Simulation summary

TbCoSi2 [Cmcm, #63] | r2SCAN | ρa(300 K): 22 μΩ-cm | ρb(300 K): 80 μΩ-cm | electrical resistivity along the c axis at 300 K: 16 μΩ-cm